MgCdTe2 (space group P-4m2); r²SCAN+rVV10 and r²SCAN; vibrational frequency with the highest IR intensity: 245 cm-1; integrated molar absorption coefficient of the strongest IR band: 342 km/mol; total IR intensity: 755 km/mol; largest ωLO among the polar modes: 284 cm-1
F6 Pd1 Sr1 (space group R3̄, No. 148); DFT (r2SCAN); vibrational frequency with the highest IR intensity: 578 cm-1; integrated molar absorption coefficient of the strongest IR band: 820 km/mol; total IR intensity: 1694 km/mol; largest ωLO among the polar modes: 653 cm-1
Ca2BN2H (space group Pnma); DFT (r2SCAN); vibrational frequency with the highest IR intensity: 1752 cm-1; integrated molar absorption coefficient of the strongest IR band: 1369 km/mol; total IR intensity: 6669 km/mol; largest ωLO among the polar modes: 1811 cm-1
F2 V1 (space group P4₂/mnm, No. 136); r²SCAN+U and HSE06; vibrational frequency with the highest IR intensity: 456 cm-1; integrated molar absorption coefficient of the strongest IR band: 386 km/mol; total IR intensity: 664 km/mol; largest ωLO among the polar modes: 566 cm-1
Gd1 K3 O8 P2 (space group P2₁/m, No. 11); r²SCAN and HSE06; vibrational frequency with the highest IR intensity: 1005 cm-1; integrated molar absorption coefficient of the strongest IR band: 1985 km/mol; total IR intensity: 8340 km/mol; largest ωLO among the polar modes: 1129 cm-1
Cd1 Ge1 Te4 Tl2 (space group I4̄2m, No. 121); r²SCAN+rVV10 and r²SCAN; vibrational frequency with the highest IR intensity: 148 cm-1; integrated molar absorption coefficient of the strongest IR band: 326 km/mol; total IR intensity: 1169 km/mol; largest ωLO among the polar modes: 225 cm-1
O6 Sn1 W1 Zn1 (space group P3̄1c, No. 163); DFT (r2SCAN); vibrational frequency with the highest IR intensity: 643 cm-1; integrated molar absorption coefficient of the strongest IR band: 2217 km/mol; total IR intensity: 11338 km/mol; largest ωLO among the polar modes: 792 cm-1
Mo1 N2 O8 (space group P2₁/c, No. 14); r²SCAN+rVV10 and r²SCAN; vibrational frequency with the highest IR intensity: 1641 cm-1; integrated molar absorption coefficient of the strongest IR band: 1867 km/mol; total IR intensity: 6130 km/mol; largest ωLO among the polar modes: 1712 cm-1
Be2 Ge1 N4 Si1 (space group I4̄, No. 82); DFT (r2SCAN); vibrational frequency with the highest IR intensity: 710 cm-1; integrated molar absorption coefficient of the strongest IR band: 2881 km/mol; total IR intensity: 8373 km/mol; largest ωLO among the polar modes: 1022 cm-1
Al1 La3 S7 Zn1 (space group P6₃, No. 173); DFT (r2SCAN); vibrational frequency with the highest IR intensity: 229 cm-1; integrated molar absorption coefficient of the strongest IR band: 1565 km/mol; total IR intensity: 5719 km/mol; largest ωLO among the polar modes: 486 cm-1
β-GaS (space group P63/mmc); r²SCAN+rVV10 and r²SCAN; vibrational frequency with the highest IR intensity: 295 cm-1; integrated molar absorption coefficient of the strongest IR band: 456 km/mol; total IR intensity: 498 km/mol; largest ωLO among the polar modes: 359 cm-1
B1 S1 (space group P3̄m1, No. 164); r²SCAN+rVV10 and r²SCAN; vibrational frequency with the highest IR intensity: 652 cm-1; integrated molar absorption coefficient of the strongest IR band: 338 km/mol; total IR intensity: 342 km/mol; largest ωLO among the polar modes: 707 cm-1
S2 Sr1 (space group I4/mcm, No. 140); DFT (r2SCAN); vibrational frequency with the highest IR intensity: 160 cm-1; integrated molar absorption coefficient of the strongest IR band: 181 km/mol; total IR intensity: 517 km/mol; largest ωLO among the polar modes: 236 cm-1
Fe1 S6 Ta2 (space group Cm, No. 8); r²SCAN+rVV10 and r²SCAN; vibrational frequency with the highest IR intensity: 181 cm-1; integrated molar absorption coefficient of the strongest IR band: 312 km/mol; total IR intensity: 1253 km/mol; largest ωLO among the polar modes: 414 cm-1
MnC₆N₂H₄Br₂ (space group P2₁, No. 4); r²SCAN+rVV10 and HSE06; vibrational frequency with the highest IR intensity: 2314 cm-1; integrated molar absorption coefficient of the strongest IR band: 174 km/mol; total IR intensity: 1532 km/mol; largest ωLO among the polar modes: 3199 cm-1
Ag1 As3 O8 (space group C2/m, No. 12); DFT (r2SCAN); vibrational frequency with the highest IR intensity: 713 cm-1; integrated molar absorption coefficient of the strongest IR band: 1930 km/mol; total IR intensity: 7644 km/mol; largest ωLO among the polar modes: 970 cm-1